Formula, Symmetry, Functional, Result
Sc₄FeRuPd₂, P4/mmm, SevenNet-0 (machine-learned potential), unit-cell volume 135.6 Å³; number of formula units Z 1
RuGa₂, Fddd, "PET-OMATPES (a learned potential that was trained on r²SCAN), at its own relaxed structure and not DFT's", unit-cell volume (24 atoms) 336.5 Å³
Sr₂MnSi₂O₈, P4bm, PBE+U, unit-cell volume 359.6 Å³; number of formula units Z 2
Ba3ZnNb2O9, P-3m1, PBE0, unit-cell volume 205.1 Å³; number of formula units Z 1